DFT results

RbHf₂(PO₄)₃ [R3̄c, No. 167], temperature: 300 K
functional: DFT (r2SCAN)
lattice thermal conductivity: 1.4 W/m·K
monoisotopic lattice thermal conductivity: 1.4 W/m·K
polycrystalline lattice thermal conductivity (100 nm grain size): 1.2 W/m·K
lattice component of thermal diffusivity: 0.71 mm²/s
isochoric heat capacity Cv: 1.90 MJ/(m³ K)
heat-capacity-weighted phonon–phonon linewidth in per cent of frequency: 4.1

Cu₂AgAu₂Zn₂ [C2/m, No. 12]
functional: DFT (r2SCAN)
modulus of elasticity in shear: 30.3 GPa
Young's modulus: 84.4 GPa
lateral contraction ratio ν: 0.39
D_calc: 12.2 g cm⁻³
bulk modulus: 129 GPa
universal anisotropy index (5G_V/GR + KV/KR − 6): 2.8

Cd4ZnGaN2 [P-6m2], on the lattice of Co4ZnGaN2
functional: DFT (r2SCAN)
average DOS within approximately ±0.2 eV of the Fermi level: 0.393 states/eV per atom
G_VRH: 77.57 GPa
Young's modulus E in the Hill approximation: 223.1 GPa
stiffness matrix element C11: 605.2 GPa
stiffness matrix element C12: 555.9 GPa
stiffness matrix element C13: 596.1 GPa

K₂ScInO₄ [P2/m, No. 10], S substitutional on O (next to 2 In and 1 Sc), substituted fraction x = 1/16
functional: hybrid DFT (HSE06)
theoretical largest energy gap near the Fermi level: 4.173 eV
theoretical E_LUMO − E_HOMO: 4.173 eV

B4 zinc oxide, zinc divacancy
functional: hybrid DFT (HSE06)
remark: the host may rearrange around v_Zn–v_Zn(0)
total magnetic moment in charge state 0: 2 Bohr magnetons

Ba₃Sc₂MoO₉ [P3̄m1, No. 164], hole carriers
functional: HSE06 with spin–orbit coupling
Seebeck coefficient S at T = 900 K and doping concentration 1e+18 cm⁻³: 844 μV/K
Seebeck coefficient S at T = 900 K and doping concentration 1e+19 cm⁻³: 645 μV/K
Seebeck coefficient S at T = 900 K and doping concentration 1e+20 cm⁻³: 447 μV/K
Seebeck coefficient S at T = 900 K and doping concentration 1e+21 cm⁻³: 251 μV/K

MnTiN [P4/mmm, No. 123]
functional: DFT (r2SCAN)
D_calc: 5.95 g cm⁻³
signed distance to the hull of all other phases (positive above): 58 meV atom⁻¹
cohesive energy: 5.47 eV/atom
N(EF): 0.53 per eV per atom

RuIr [P3̄m1, No. 164], biaxially strained by -3% in the (0001) plane, cell otherwise fixed
functional: rev-vdW-DF2
average vF: 5.483 10⁵ m/s

MgZn2Se3 [Cc], Zn on Se's site, site 4a at 0.37 0.24 0.63
functional: r²SCAN with HSE06 band edges
remark: further charges may be stable
FWHM at 300 K of the luminescence from hole capture by a centre of charge +1: 0.44 eV

WCr₅ [Cmmm, No. 65]
functional: DFT (r2SCAN)
W-5d N(EF) per eV per W atom: 0.16
Cr-3d N(EF) per eV per Cr atom: 0.12

CsZnTlH₄ [I4mm, No. 107]
functional: DFT-PBEsol
theoretical band-gap energy: 0.99 eV

Cs₂NaTbCl₆ [Fm3̄m, No. 225], CB electrons
functional: r²SCAN with spin–orbit coupling
Seebeck coefficient S at T = 600 K and doping concentration 1e+18 cm⁻³: -724 μV/K
Seebeck coefficient S at T = 600 K and doping concentration 1e+19 cm⁻³: -526 μV/K
Seebeck coefficient S at T = 600 K and doping concentration 1e+20 cm⁻³: -330 μV/K
Seebeck coefficient S at T = 600 K and doping concentration 1e+21 cm⁻³: -152 μV/K